DFT results

## intermetallic Pd2AgGa2 (space group P-3m1)
HSE06 results
unit-cell volume (Z = 1): 85.98 Å³

## ScGe2SbTe5 (space group P3m1)
rev-vdW-DF2 results
unit-cell volume (Z = 1): 262.1 Å³

## hafnium aluminum carbide HfAl4C4 (space group P-3m1)
revTPSS results
unit-cell volume (Z = 2): 210.1 Å³
volume per atom: 11.67 Å³

## Cu2HgGeS2Te2 (space group C2)
optB88-vdW results
unit-cell volume: 406.0 Å³
number of atoms in the cell: 16
volume per atom: 25.37 Å³

## RbBa4(AsO4)3 (space group P63)
r²SCAN0 results
unit-cell volume (40 atoms): 758.4 Å³
volume per atom: 18.96 Å³

## intermetallic CoRu (space group Pm-3m)
r2SCAN results
remark: doubtful
unit-cell volume: 26.44 Å³
number of formula units Z: 1
volume per atom: 13.22 Å³

## Sn2Sb2Se5 (space group Cm)
HSE06 results
unit-cell volume: 514.8 Å³
number of formula units Z: 2

## A15 Ta3Ge (space group Pm-3n)
SevenNet-l3i5 (machine-learned potential) results
unit-cell volume (Z = 2): 137.6 Å³

## Rb4Ge(P2Se6)2 (space group Pca21)
PBE results
unit-cell volume (Z = 4): 2813 Å³

## Tc6CoGe (space group Pmm2)
r2SCAN results
unit-cell volume (8 atoms): 109.4 Å³

## tin silicide SnSi (space group Pmma)
PBE results
unit-cell volume: 110.5 Å³
number of formula units Z: 2

## barium iron titanium oxide BaFe2TiO6 (space group P4/mmm)
PET-OMat-S (machine-learned potential) results
unit-cell volume (10 atoms): 118.5 Å³

## intermetallic BaIn2 (space group P6/mmm)
PBEsol results
unit-cell volume: 96.68 Å³
number of formula units Z: 1

## HfNbN2 (space group P-6)
PBE results
unit-cell volume (Z = 3): 145.7 Å³

## MoGa2B2 (space group Imm2)
PBEsol results
unit-cell volume: 122.8 Å³
number of atoms in the cell: 10

## Zr4CNS2 (space group P-3m1)
r2SCAN results
unit-cell volume: 122.0 Å³
number of formula units Z: 1